DFT results

LaAgSi₂ (Cmcm, no. 63) / PBEsol / formation energy: -0.6 eV atom⁻¹
La₂MgAu₃Zn₄ (P4̄m2, no. 115) / r2SCAN / average Bader volume of La: 22.9 Å³ / average Bader volume of Mg: 7.2 Å³ / average Bader volume of Au: 27.8 Å³ / average Bader volume of Zn: 18.2 Å³
hexagonal GaN(101̄0) covered by Zr(101̄0) / r2SCAN+rVV10 (remark: this method failed a lab check: work of separation) / work per unit area to separate the interface into two free surfaces: 3.97 J/m²
Ba₂NiUS₅ (Cmc2₁, no. 36) / r2SCAN+rVV10 / Ni-projected spin moment magnitude from a calculation with spin-orbit coupling: 1.24 Bohr magnetons / U-projected spin moment magnitude from a calculation with spin-orbit coupling: 1.53 Bohr magnetons
LaPd (Cmcm, no. 63) / r2SCAN / Re ε_r at 633 nm wavelength: -0.49 / Im(ε) at 633 nm: 16
Zr₃NbC₄ (Cmmm, no. 65) / r2SCAN / interband imaginary permittivity ε″ at 3 eV: 14 / interband imaginary permittivity ε″ at 5 eV: 11
Ag₂Ga₅ (C2/m, no. 12) / r2SCAN / density of electronic states at ε_F: 0.33 per eV per atom
NiCu₃(101̄1) surface (R3̄m, no. 166), Cu-terminated, with Cu and Ni beneath / r2SCAN / electron work function: 4.7 eV
ZrPtSe2Te2 (P3m1), +1.5% uniaxial strain along [11-20] / r2SCAN+D3(BJ) / lowest optical phonon frequency at Γ (imaginary shown as negative): 27.04 cm⁻¹
C₁₆H₁₀AgF₆N₄O₂Sb (P1̄, no. 2) / r2SCAN+rVV10 / CB effective mass m_n* within the layers: 3.6 mₑ / electron DOS mass m_de: 7.9 mₑ / electron effective density of states (Nc) at 300 K: 5.5e+20 cm⁻³ / energy difference between the first and second conduction bands: 0.00 eV / density-of-states mass m_d* for holes: 15 mₑ / effective density of states in the valence band at 300 K: 1.4e+21 cm⁻³
ZrNbGaC (P-6m2) / PBEsol / intrinsic resistivity at 300 K: 45 uOhm cm
MnSc2VO6 (P1) / r2SCAN+U / upper limit of the phonon spectrum: 732 cm⁻¹ / highest LO phonon frequency at Γ: 732 cm⁻¹ / ⟨ω_ph⟩: 361 cm⁻¹ / T_D derived from the average phonon frequency: 692 K / largest frequency gap in the phonon band structure: 0 cm⁻¹ / zero-point vibrational energy: 67.0 meV per atom
HfO glass (atomic ratio Hf:O = 33.3:66.7), Se on the Hf site (SeHf), site-averaged / HSE06 (remark: this method missed its lab check; a learned potential made the glass) / vertical transition level (+2 → +1) relative to the valence band maximum: 4.62 eV / E_CBM − ε_vert(+2→+1): 1.06 eV / vertical transition level (+1 → 0) relative to the valence band maximum: 2.63 eV / E_CBM − ε_vert(+1→0): 3.03 eV / vertical transition level (-1 → 0) relative to the valence band maximum: 1.32 eV / E_CBM − ε_vert(-1→0): 4.33 eV
Tl₂PaBr₄F₂ (C2/m, no. 12) / r2SCAN+rVV10 / E_above_hull: 60 meV per atom / cohesive energy: 4.15 eV atom⁻¹ / density ρ: 6.45 g/cm^3 / ΔH_f (incl. SOC): -1.965 eV atom⁻¹
ScPd₅Zn₄(101) surface (P4/mmm, no. 123), 9.3 Å thick film / PET-OMAD-S (machine-learned potential) / surface formation energy: 1.6 J/m²
Li₅MgAlSi (R3m, no. 160) / r2SCAN / formation energy: -0.2 eV atom⁻¹